Calculated properties

At the DFT (r2SCAN) level, La2Cu2Sn (Cmmm) shows a unit cell volume of 242.9 Å³ and a number of formula units Z of 2.

According to DFT (r2SCAN), BeMg3Se2Te2 (Pmm2, orthorhombic) has a unit cell volume of 217.3 Å³ and a number of formula units Z of 1.

According to DFT (PBEsol), TiCo6Si5 (Cmmm) has a unit cell volume of 257.3 Å³, a number of formula units Z of 2 and a volume per atom of 10.72 Å³.

According to CHGNet 0.3.0 (machine-learned potential), awaruite (Ni3Fe) has a unit cell volume (4 atoms) of 43.70 Å³.

According to PET-OMAD-S (machine-learned potential), GaAl3As2PSb (Pm, monoclinic) has a unit cell volume of 189.6 Å³, a number of formula units Z of 1 and a volume per atom of 23.69 Å³.

According to DFT-LDA, BaPbF4 (P4/mmm) has a unit cell volume of 104.5 Å³ and a number of atoms in the cell of 6.

At the DFT-LDA level, ZrSiO4 (I41/amd, tetragonal) shows a unit cell volume (24 atoms) of 256.0 Å³.

At the r²SCAN+U level, Ca2CoMoO6 (R3) shows a unit cell volume (hexagonal axes) of 352.2 Å³, a number of formula units Z of 3 and a volume per atom of 11.74 Å³.

At the r²SCAN+D3(BJ) level, ZnInAlO4 (R3m, rhombohedral) shows a unit cell volume (hexagonal axes) of 232.8 Å³ and a number of formula units Z of 3.

According to DFT (r2SCAN), CmCuZnP2 (P3m1, trigonal) has a unit cell volume (5 atoms) of 90.70 Å³.

According to r²SCAN+rVV10, Bi6O4S5 (I4/mmm, tetragonal) has a unit cell volume (Z = 2) of 609.0 Å³ and a volume per atom of 20.30 Å³.

At the DFT (PBEsol) level, NiCu3 (Pmmm, orthorhombic) shows a unit cell volume of 44.21 Å³ and a number of atoms in the cell of 4.

According to DFT (r2SCAN), Mg2TiAu3 (P4/mmm, tetragonal) has a unit cell volume (Z = 1) of 104.1 Å³.

According to r²SCAN+rVV10, Ca2AsI (R-3m, rhombohedral) has a unit cell volume (hexagonal axes) of 364.9 Å³ and a number of atoms in the cell of 12.

According to MACE-MPA-0 (machine-learned potential), Na2TeO3 (P-3, trigonal) has a unit cell volume of 188.7 Å³ and a number of formula units Z of 2.

At the DFT (PBEsol) level, Ag3PS4 (Pmn21, orthorhombic) shows a unit cell volume (16 atoms) of 330.3 Å³ and a volume per atom of 20.64 Å³.